First-principles data

When Sr6Pd3Ag (P21/m) is calculated with r2SCAN, the average Bader volume of Sr is 27.4 Å³, the average Bader volume of Pd is 45.0 Å³ and the average Bader volume of Ag is 46.8 Å³. We ran r2SCAN+rVV10 on simple cubic elemental bismuth and found that its average Bader volume of Bi is 33.8 Å³. When Ti3TaIr2 (P4/mmm) is calculated with r2SCAN, the average Bader volume of Ti is 9.7 Å³, the average Bader volume of Ta is 21.1 Å³ and the average Bader volume of Ir is 21.8 Å³. When RaMgGe (P4/nmm) is calculated with r2SCAN, the average Bader volume of Ra is 36.0 Å³, the average Bader volume of Mg is 8.0 Å³ and the average Bader volume of Ge is 47.5 Å³. We ran r2SCAN on Hf3RuN (Cmcm) and found that its average Bader volume of Hf is 14.4 Å³, its average Bader volume of Ru is 25.6 Å³ and its average Bader volume of N is 12.1 Å³. We ran r2SCAN on TiMo4Cr (C2/m) and found that its average Bader volume of Ti is 9.8 Å³, its average Bader volume of Mo is 16.9 Å³ and its average Bader volume of Cr is 12.7 Å³. We ran r2SCAN on Sr3Ni4Ge4 (Immm) and found that its average Bader volume of Sr is 18.2 Å³, its average Bader volume of Ni is 17.8 Å³ and its average Bader volume of Ge is 22.9 Å³. When Ca3Rh7B2 (R-3m) is calculated with r2SCAN, the average Bader volume of Ca is 12.8 Å³, the average Bader volume of Rh is 19.1 Å³ and the average Bader volume of B is 7.2 Å³.